Computed values

Compound	Symmetry	Method	Result
Mn3Cr2SbP6O24	P1, #1	HSE06	calculated smallest direct band-gap energy Eg,dir 1.13 eV; calculated band gap with SOC 1.13 eV
SrSb2S4	Cc, #9	HSE06	calculated smallest direct band-gap energy Eg,dir 2.37 eV; calculated band gap with SOC 2.22 eV; calculated direct gap Eg,dir with spin-orbit coupling included 2.30 eV
Sn2MnTe3	Pnma, #62	HSE06	calculated smallest direct band-gap energy Eg,dir 0.89 eV; calculated band gap with SOC 0.81 eV
NaPuAs2O7	P1	HSE06	calculated smallest direct band-gap energy Eg,dir 3.51 eV
Cs2MnO4	Cc	HSE06	calculated smallest direct band-gap energy Eg,dir 2.11 eV
Ba4YNp3O12	C2/m	HSE06	calculated smallest direct band-gap energy Eg,dir 2.46 eV
BaCuCmS3	Cmcm, #63	HSE06	calculated smallest direct band-gap energy Eg,dir 2.35 eV; calculated band gap with SOC 2.09 eV
RuZn2La3Sr3O12	Cm, #8	HSE06	calculated smallest direct band-gap energy Eg,dir 1.95 eV
AlLiSi2P4	I-4, #82	HSE06	calculated smallest direct band-gap energy Eg,dir 1.95 eV; ρ_calc 2.33 g/cc; energy relative to competing phases -4 meV atom⁻¹
HgCs2H2Br6	C2/m, #12	HSE06	calculated smallest direct band-gap energy Eg,dir 2.75 eV; calculated band gap with SOC 2.61 eV; calculated direct gap Eg,dir with spin-orbit coupling included 2.72 eV
GaMgKF6	Imma, #74	r²SCAN	calculated smallest direct band-gap energy Eg,dir 6.68 eV
TiNa3CsO4	P-1, #2	HSE06	calculated smallest direct band-gap energy Eg,dir 5.25 eV; calculated band gap with SOC 5.13 eV